Computed values

When PaPm2Rb2S6 (space group No. 12) is calculated with r2SCAN+rVV10 shifted to the HSE06 gap (remark: 4f levels left out), the theoretical onset above band gap is 0.05 eV, the onset of direct absorption at 10 per μm is 2.12 eV, the direct absorption at 589 nm is 9.0 per μm and the efficiency of an ideal solar cell 0.5 μm thick by direct absorption is 20.6 %.
When Ca2ScPuN4 (space group P2/m) is calculated with r2SCAN shifted to the HSE06 gap, the theoretical onset above band gap is 0.21 eV, the onset of direct absorption at 10 per μm is 2.30 eV, the direct absorption at 589 nm is 3.0 per μm and the efficiency of an ideal solar cell 0.5 μm thick by direct absorption is 21.8 %.
We ran r2SCAN shifted to the HSE06 gap on TiNp2Li3S6 (space group No. 12) and found that its theoretical onset above band gap is 0.20 eV, its onset of direct absorption at 10 per μm is 1.29 eV and its efficiency of an ideal solar cell 0.5 μm thick by direct absorption is 26.3 %.
When HgAgCsS2 (space group No. 67) is calculated with r2SCAN+rVV10 shifted to the HSE06 gap, the theoretical onset above band gap is 0.45 eV, the onset of direct absorption at 10 per μm is 3.27 eV, the direct absorption at 589 nm is 0.00 per μm and the efficiency of an ideal solar cell 0.5 μm thick by direct absorption is 6.5 %.